DFT results

Q: What does r²SCAN give for SrAu (space group Cmcm)?
A: The second-largest principal plasma energy ħω_p as a fraction of the largest is 0.76.